First-principles data

Formula; Space group; System; Theory; Result; measured
calcite CaCO3; R-3c; at 20 GPa; GGA-PBEsol; lowest optical phonon at the zone centre (negative if imaginary) -129.9 cm⁻¹; -
AgAuS; C2/c, No. 15; -; HSE06; calculated least direct gap 1.74 eV; -
N2PaSr2; P-3m1, No. 164; -; isotropic Eliashberg theory in PBEsol; superconducting temperature by isotropic Eliashberg theory 0.3 K; -
Cs2NiO5Rb2; P-1, No. 2; -; r2SCAN+U; formation energy -1.2 eV/atom; -
L-FMg2N; -; -; HSE06; calculated least direct gap 3.67 eV; -
Ca2LiPt2; Immm, No. 71; -; r²SCAN; "density 7.64 g/cm³; energy above competing phases -26 meV/atom; cohesive energy 4.31 eV/atom; states at Fermi level 0.31 per eV per atom"; -
BiClF6Rb; Pm, No. 6; -; r²SCAN; formation energy -2.1 eV/atom; -
Cs2I4Te; P4/mmm, No. 123; start: r²SCAN; G₀W₀@r2SCAN; "least direct gap by G0W0 from r2SCAN 2.89 eV; excess of the least direct gap over the band gap by G0W0 from r2SCAN 0.03 eV"; -
F3Sb; Imm2, No. 44; -; r2SCAN+D3; magnetic moment 0.0 μB/atom; -
LiMnO4·3H2O; P6_3mc, No. 186; -; r2SCAN+rVV10; "density 2.28 g/cm³; energy above competing phases 43 meV/atom; cohesive energy 3.87 eV/atom"; density = 2.06 g/cm³ (hexagonal, 298 K)
Cl2Pb; Fm-3m, No. 225; +3% uniaxial strain along [110]; GGA-PBE; "energy relative to the unstrained cell 1.770 meV/atom; uniaxial stress, positive in tension 0.693 GPa"; -
Cu3Au-type Ir3Zr; -; -1.5% biaxial strain in the (001) plane; GGA-PBEsol; "density of states within about 0.2 eV of the Fermi level 0.639 states/eV per atom; mean Fermi velocity 5.509 10⁵ m/s; Drude plasma energy (mean over directions) 6.362 eV; Drude plasma energy (in the basal plane) 6.435 eV; Drude plasma energy (along c) 6.215 eV; resistivity times mean free path, ρλ (mean over directions) 7.803 10⁻¹⁶ Ω m²"; -